DFT results

1. tetragonal ZnCd2Mg3S6 (space group P-4m2, no. 115): HSE06 calculated density 3.331 g/cm3, mean nearest-neighbor separation 2.446 angstrom, a-axis length 4.026 angstrom, c lattice constant 17.08 angstrom, mean bond length between the S site and its 4 nearest neighbours 2.467 angstrom
2. monoclinic AlGaCu2Se2S2 (space group C2, no. 5): r2SCAN calculated density 4.62 g/cm3, ΔE vs. competing phases 30 meV/atom, cohesive energy 3.89 eV atom⁻¹
3. tetragonal NiGdSb2 (space group P4/nmm, no. 129): r2SCAN calculated density 8.45 g/cm3
4. Ni21Cd5In9Sb7 (space group P-6): r2SCAN calculated density 8.55 g/cm3, ΔE vs. competing phases 14 meV/atom, cohesive energy 3.57 eV atom⁻¹, total density of states (TDOS) at E_F 0.49 per eV per atom
5. orthorhombic Bi3Ag3NiSc (space group Pmmn, no. 59): r2SCAN+rVV10 calculated density 9.98 g/cm3, ΔE vs. competing phases 93 meV/atom, cohesive energy 3.46 eV atom⁻¹, total density of states (TDOS) at E_F 0.32 per eV per atom
6. LiZr2S3 (space group P6322): r2SCAN calculated density 4.56 g/cm3, ΔE vs. competing phases 20 meV/atom, cohesive energy 5.41 eV atom⁻¹, total density of states (TDOS) at E_F 0.06 per eV per atom
7. cubic Mn4Si (space group Pm-3m, no. 221): r2SCAN calculated density 4.53 g/cm3, ΔE vs. competing phases 644 meV/atom, cohesive energy 3.10 eV atom⁻¹, total density of states (TDOS) at E_F 0.44 per eV per atom
8. orthorhombic palladium iodate (space group Pbca, no. 61): r2SCAN+rVV10 calculated density 5.85 g/cm3, ΔE vs. competing phases 7 meV/atom, cohesive energy 3.07 eV atom⁻¹
9. monoclinic SrB4N5H (space group P2_1/c, no. 14): r2SCAN calculated density 2.62 g/cm3, ΔE vs. competing phases 37 meV/atom, cohesive energy 6.01 eV atom⁻¹
10. Sr2Sb2O7 (space group C2/m): HSE06 calculated density 4.442 g/cm3, mean nearest-neighbor separation 1.981 angstrom, a-axis length 6.840 angstrom, cell parameter along the b axis 10.56 angstrom, c lattice constant 5.616 angstrom, lattice angle β of the conventional cell 102.0 degrees
11. orthorhombic RhYGe2 (space group Cmcm, no. 63): r2SCAN calculated density 7.31 g/cm3, ΔE vs. competing phases 56 meV/atom, cohesive energy 5.17 eV atom⁻¹, total density of states (TDOS) at E_F 0.38 per eV per atom
12. tetragonal Cu9Na (space group P4/nmm, no. 129): r2SCAN+rVV10 calculated density 7.13 g/cm3, ΔE vs. competing phases 76 meV/atom, cohesive energy 3.76 eV atom⁻¹, total density of states (TDOS) at E_F 0.32 per eV per atom
13. trigonal W4B4Se11S (space group P-3m1, no. 164): r2SCAN+rVV10 calculated density 7.37 g/cm3, ΔE vs. competing phases 20 meV/atom, cohesive energy 5.05 eV atom⁻¹
14. Mg4TeSe3 (space group R3m): r2SCAN+rVV10 calculated density 3.45 g/cm3, ΔE vs. competing phases 37 meV/atom, cohesive energy 3.56 eV atom⁻¹
15. Hf3SiO8 (space group I-42m): r2SCAN calculated density 9.07 g/cm3, ΔE vs. competing phases 58 meV/atom, cohesive energy 7.44 eV atom⁻¹
16. trigonal Pb2SSe2Te (space group P3m1, no. 156): r2SCAN+rVV10 calculated density 6.484 g/cm3, mean nearest-neighbor separation 2.773 angstrom, a-axis length 4.387 angstrom, c lattice constant 11.25 angstrom, mean radius of the first coordination shell around the lead site 3.031 angstrom
17. SiO2-ZnO-TiO2 glass (molar ratio 74:20:6): r2SCAN+rVV10 (remark: a learned potential made the glass) mass density (ρ) 2.741 g/cm3, elastic modulus 64.955 GPa, mean number of nearest neighbours around a cation 4.028, bond length averaged over all bonds 1.708 angstrom, formation energy relative to the pure elements -2.766 eV atom⁻¹
18. rock-salt cadmium sulphide: r2SCAN calculated density 5.92 g/cm3, cohesive energy 2.74 eV atom⁻¹ [measured: CdS (P63mc): density = 4.82 g/cm³ (300 K), cohesive energy = 538 kJ/mol (heats of formation)]
19. amorphous Si92Mg8 oxide: r2SCAN+rVV10 (remark: a learned potential made the glass) mass density (ρ) 2.287 g/cm3, elastic modulus 71.259 GPa, mean number of nearest neighbours around a cation 4.024, bond length averaged over all bonds 1.653 angstrom, formation energy relative to the pure elements -2.960 eV atom⁻¹
20. Sb52Te25S16Si7 glass: r2SCAN+rVV10 (remark: a learned potential made the glass) mass density (ρ) 5.255 g/cm3, elastic modulus 23.1 GPa, average coordination number 2.80, bond length averaged over all bonds 2.734 angstrom, formation energy relative to the pure elements -0.0647 eV atom⁻¹
21. monoclinic AlGe (space group P2_1/c, no. 14): r2SCAN calculated density 3.93 g/cm3, cohesive energy 3.70 eV atom⁻¹
22. cubic CdMg3S4 (space group P-43m, no. 215): r2SCAN calculated density 2.80 g/cm3, ΔE vs. competing phases 22 meV/atom, cohesive energy 3.68 eV atom⁻¹
23. tetragonal HgCuAgGeTe4 (space group I-4, no. 82): r2SCAN+rVV10 calculated density 6.64 g/cm3, ΔE vs. competing phases 8 meV/atom, cohesive energy 2.87 eV atom⁻¹, total density of states (TDOS) at E_F 0.03 per eV per atom
24. TiO2-Ta2O5-GeO2-Nb2O5 glass (molar ratio 58:13.6:23.7:4.7): r2SCAN+rVV10 (remark: a learned potential made the glass) mass density (ρ) 4.90 g/cm3